First-principles data

With PBEsol, we obtain for In2 N1 P1 (R3m, No. 160) a unit-cell volume (hexagonal axes) of 241.8 Å³ and a number of formula units Z of 3.
Calculations on As2 Cd2 Ge1 P2 Si1 (C2, No. 5) with r2SCAN yield a volume of the conventional unit cell of 370.7 Å³ and a number of formula units Z of 2.
With SCAN+rVV10, we obtain for GaAlS3 (Cmc21) a cell volume V of 389.9 Å³ and a number of formula units Z of 4.
With r2SCAN+rVV10, we obtain for O1 Pt1 Te1 (P3m1, No. 156) a unit cell volume of 49.40 Å³ and a number of atoms in the cell of 3.
Calculations on Mo1 S8 W2 Zr1 (Pmm2, No. 25) with GFN1-xTB (tight binding) (remark: doubtful: it relaxed to a cell whose proportions differ from the given one's by over 8%) yield a cell volume V (Z = 1) of 218.2 Å³.
Calculations on rock-salt YbSe (Fm-3m) with PET-OMat-S (machine-learned potential) yield a cell volume V (Z = 4) of 180.6 Å³.
Calculations on CGSe (P63/mmc, No. 194) with PBEsol yield a unit cell volume of 179.4 Å³ and a number of formula units Z of 2.
With SevenNet-l3i5 (machine-learned potential), we obtain for MgSc3O (Pmmm) (remark: doubtful: it relaxed to a cell whose proportions differ from the given one's by over 8%) a volume of the unit cell (5 atoms) of 92.63 Å³.
Calculations on F7 Tl1 Y2 (C2/m, No. 12) with PBE yield a volume of the conventional unit cell (Z = 4) of 576.8 Å³.
Calculations on Ce1 O8 U1 Y2 (Pmmm, No. 47) with r2SCAN yield a cell volume V of 152.5 Å³, a number of atoms in the cell of 12 and a volume per atom of 12.71 Å³.
Calculations on rocksalt zinc monoxide (Fm-3m, No. 225) with r2SCAN+D3(BJ) yield a unit cell volume (8 atoms) of 76.84 Å³.
Calculations on potassium ozonide (P21, No. 4) with r2SCAN yield a cell volume V of 119.8 Å³ and a number of formula units Z of 2.
Calculations on Bi1 Cu6 P1 S8 (F-43m, No. 216) with r2SCAN yield a unit-cell volume of 1202 Å³ and a number of atoms in the cell of 64.
With LDA, we obtain for In4 P3 Sb1 (P3m1, No. 156) a volume of the conventional unit cell of 213.6 Å³ and a number of atoms in the cell of 8.
With PBE, we obtain for Li1 Mn1 S2 (R-3m, No. 166) (remark: not the ground state) a unit cell volume (hexagonal axes) of 195.1 Å³, a number of atoms in the cell of 12 and a volume per atom of 16.26 Å³.
With PBEsol, we obtain for Bi2 Mg1 Sn2 (R-3m, No. 166) a conventional cell volume (hexagonal axes) of 439.4 Å³, a number of atoms in the cell of 15 and a volume per atom of 29.29 Å³.